| Formula | Space group | Method | Hole deformation potential Ξ$_{h}$ [eV] |
|---|---|---|---|
| MoTe2 | P63/mmc | strained cells' levels (r2SCAN, without spin-orbit coupling) | 4.3 |